| compound | symmetry | case | theory | longest Mg–X distance (X = first-shell neighbor) [Å] | out-of-plane strain normal to (100) [%] |
|---|---|---|---|---|---|
| Cd3MgS2Te2 | #25 | -0.8% isotropic strain within the (100) plane | DFT (r2SCAN) | 2.760 | 0.796 |